Within DFT (PBEsol), BaCaTi2O6 (Pmm2) is found to have a conventional cell volume of 121.6 Å³ and a number of formula units Z of 1.